DFT results

| crystal | space group | system | theory | result |
|---|---|---|---|---|
| orthorhombic Ni2 Rh1 Sc6 | Immm | (111)-oriented surface, spin-unpolarized | DFT (r2SCAN) | electron work function 3.59 eV |
| TiB2(0001) on CaCd2As2(0001) | - | - | r²SCAN+rVV10 | shortest interatomic distance across the interface 2.64 Å; interface dipole 1.27 eV |
| cubic N1 Pt2 Zr4 | Fd-3m | - | DFT (r2SCAN) | equilibrium volume at 300 K 17.61 Å³ per atom; ρ(300 K) 10.36 g/cm^3; static bulk modulus 182 GPa; bulk modulus K at T = 0 K 180 GPa |
| RbKPdBr4 | Pmmm | +2.25% shear strain between [001] and [100] | DFT (r2SCAN) | frequency of the lowest Γ-point optical mode (negative values denote imaginary frequencies) 49.27 cm-1; average high-frequency dielectric constant 2.895; direction-averaged n(0) 1.702 |